Calculated properties

Task: estimate the GGA-PBE result for Ba2PbTi3O9 (P3m1).
Answer: unit cell volume 199.6 Å³, number of atoms in the cell 15 and volume per atom 13.31 Å³

Q: What does r²SCAN give for PbY3O6 (R-3)?
A: The cell volume V (hexagonal axes) is 924.6 Å³ and the number of atoms in the cell is 60.

Task: estimate the r²SCAN result for Zn5OS4 (Cmc21).
Answer: unit-cell volume (Z = 12) 2170 Å³

Q: What does GGA-PBEsol give for Ti3CN2 (P-3m1)?
A: The unit cell volume (Z = 1) is 56.94 Å³.

Q: What does r²SCAN+U give for Cu3FeF6 (R-3)?
A: The cell volume (hexagonal axes, Z = 3) is 429.3 Å³.

Q: What does r²SCAN+rVV10 give for Bi2CrS4 (P21/m)?
A: The unit cell volume is 1616 Å³ and the number of atoms in the cell is 70.

Task: estimate the r²SCAN result for NbSn2 (Fddd).
Answer: cell volume V (Z = 16) 1081 Å³

Q: What does GGA-PBEsol give for ordered ZnS0.25Se0.75 (Pmm2)?
A: The unit cell volume is 172.2 Å³ and the number of atoms in the cell is 8.

Task: estimate the r²SCAN result for KMgBO3 (P213).
Answer: unit cell volume (24 atoms) 316.3 Å³

Task: estimate the rev-vdW-DF2 result for TaNbS4 (Pm).
Answer: unit-cell volume 116.1 Å³ and number of atoms in the cell 6

Q: What does HSE06 give for Ba2TaSnO6 (P4/mmm)?
A: The unit cell volume is 144.9 Å³, the number of atoms in the cell is 10 and the volume per atom is 14.49 Å³.

Task: estimate the r²SCAN result for BiMgF5 (C2/c).
Answer: cell volume (Z = 4) 420.3 Å³